First-principles data

At the r²SCAN level, TlPb2Nb3O10 (Pmc2_1) shows a magnetic moment of 0.00 μB/formula unit.

At the r²SCAN level, Zr3SiC (Cmcm) shows a magnetic moment of 0.00 μB/formula unit.

According to r²SCAN, Ce3Pd6Sb5 (Pmmn) has a magnetic moment of 0.00 μB/formula unit.

At the r²SCAN level, CdTi3Sn2W3O18 (P-1) shows a magnetic moment of 0.00 μB/formula unit.